Calculated properties

r²SCAN gives La4MgZn (space group P4/mmm) a formation energy from the elements of -0.16 eV per atom.